First-principles data

crystal & space group & functional & result \\
\hline
Ca3SeO6 & R-3, rhombohedral & r²SCAN & unit-cell volume (hexagonal axes, 60 atoms) 786.6 Å³; volume per atom 13.11 Å³ \\
BeTiN2 & Pnma, orthorhombic & r2SCANh & unit-cell volume (16 atoms) 140.6 Å³ \\
Mn2AgO4 & Fd-3m, cubic & PBE+U & unit-cell volume 681.5 Å³; number of atoms in the cell 56 \\
RuSi2Al6 & P-62m & GGA-PBEsol & unit-cell volume 141.6 Å³; number of formula units Z 1 \\
Si3As4 & P63/m, hexagonal & HSE & unit-cell volume (Z = 2) 344.6 Å³ \\
Ca2AsF & R-3m, rhombohedral & PET-MAD-S 1.6 (machine-learned potential) & unit-cell volume (hexagonal axes) 259.7 Å³; number of formula units Z 3 \\
CoAuC2 & Amm2, orthorhombic & GGA-PBE & unit-cell volume 109.7 Å³; number of atoms in the cell 8 \\
Cr2Rh2CoNi & Pm & vdW-DF2 & unit-cell volume 77.48 Å³; number of atoms in the cell 6 \\